TaNb3V4O20 (space group Pm) by r2SCAN+rVV10 -> total magnetic moment 0.00 μB per formula unit
V2W2SSe7 (space group P3m1) by DFT-PBE (remark: another spin order may be lower) -> net moment per formula unit 1.70 μB
RbFeO6I (space group P312) by PBEsol+U+SOC -> M_tot per f.u. 4.00 Bohr magnetons
Co4B3 (space group C2/c) by DFT (r2SCAN) (remark: other calculations of this phase find no net moment) -> magnetic moment 3.52 μB/formula unit
orthorhombic Hf1 Mo2 O8 Ti1 (space group Pmmm) by DFT-PBE (remark: another spin order may be lower) -> net moment per formula unit 4.00 μB
TeO2F2 (space group P21/c) by r2SCANh -> magnetic moment 0.00 μB/formula unit
YCo2P2 (space group I4/mmm) by r2SCAN-L (remark: other calculations of this phase find no net moment) -> total spin moment 1.38 μB per formula unit
monoclinic Ca3 Fe4 Ru2 Si6 (space group C2/m) by DFT (r2SCAN) -> magnetic moment per formula unit 0.00 μB